Calculated properties

r²SCAN run on IrFe3 (space group Fm-3m, #225) finished: unit cell volume = 203.5 Å³, number of atoms in the cell = 16, volume per atom = 12.72 Å³
r2SCAN+rVV10 run on SnYTe3 (space group C2/m, #12) finished: unit cell volume = 663.6 Å³, number of atoms in the cell = 20
r²SCAN run on Cs3WO3F3 (space group R3) finished: unit-cell volume (hexagonal axes) = 648.9 Å³, number of formula units Z = 3
rigid-ion Morse (force field) run on SnSi2O6 (space group C2, #5) finished: unit cell volume (18 atoms) = 266.8 Å³, volume per atom = 14.82 Å³
MACE-MPA-0 (machine-learned potential) run on MoW6 (space group R-3, #148) finished: unit cell volume (hexagonal axes, Z = 3) = 335.3 Å³
B3LYP run on alpha-Bi2O5Se (space group Aem2, #39) finished: unit-cell volume = 1112 Å³, number of formula units Z = 8
r²SCAN run on LaFeSi (space group P4/nmm) finished: unit-cell volume (Z = 2) = 124.0 Å³, volume per atom = 20.66 Å³
r²SCAN run on FeCo2PtN (space group P4/mmm) finished: unit-cell volume = 55.24 Å³, number of atoms in the cell = 5, volume per atom = 11.05 Å³
PBEsol run on As4Te3 (space group R-3m, #166) finished: volume of the conventional unit cell (hexagonal axes) = 522.7 Å³, number of atoms in the cell = 21
HSEsol run on Cd2HgTe3 (space group Imm2, #44) finished: cell volume (Z = 2) = 407.3 Å³
PBE run on RuPbO3 (space group R3m, #160) (remark: not the ground state) finished: volume of the unit cell (hexagonal axes) = 192.8 Å³, number of atoms in the cell = 15
GFN1-xTB (tight binding) run on Cu3AgBr4 (space group Pm-3m) finished: cell volume = 170.9 Å³, number of atoms in the cell = 8
HSE06 run on Bi2LiNaO6 (space group P21/c, #14) finished: cell volume V = 497.2 Å³, number of atoms in the cell = 40
PET-MAD-S 1.6 (machine-learned potential) run on ordered CdS0.6Te0.4 (space group I-4m2, #119) finished: volume of the conventional unit cell = 578.9 Å³, number of atoms in the cell = 20
MACE-MPA-0 (machine-learned potential) run on Ti2La2SiO9 (space group C2/m, #12) finished: cell volume (56 atoms) = 718.7 Å³
PBEsol run on Ga6InCd2Zn3Sr3 (space group C2, #5) finished: unit-cell volume (Z = 2) = 636.6 Å³, volume per atom = 21.22 Å³
LDA run on AlCoNiTi (space group F-43m, #216) finished: cell volume = 189.1 Å³, number of atoms in the cell = 16
PET-OMat-S (machine-learned potential) run on Sb4S3Te3 (space group C2/m, #12) (remark: doubtful: it relaxed to a cell whose proportions differ from the given one's by over 8%) finished: unit cell volume = 635.0 Å³, number of formula units Z = 2
MACE-MPA-0 (machine-learned potential) run on Al5P2As3 (space group Imm2, #44) finished: conventional cell volume = 444.6 Å³, number of formula units Z = 2, volume per atom = 22.23 Å³
r2SCAN+D3 run on TaCl4 (tantalum tetrachloride) (space group C2/m, #12) finished: unit-cell volume = 490.2 Å³, number of formula units Z = 4
PET-OMAD-S (machine-learned potential) run on NiZr3O (space group Cmcm, #63) finished: unit cell volume = 311.8 Å³, number of formula units Z = 4
PBE run on Ni2CoHfSi4 (space group Pm, #6) finished: cell volume (8 atoms) = 106.6 Å³
PBEsol run on MoNiMn2O6 (space group R3, #146) (remark: doubtful) finished: unit cell volume (hexagonal axes) = 293.7 Å³, number of formula units Z = 3
PBE run on PbNiCoMn (space group F-43m, #216) finished: unit-cell volume = 233.8 Å³, number of formula units Z = 4